At the r2SCAN level, Cu3Zn2S5 [R3m] shows a total spin moment per formula unit of 0.00 μB.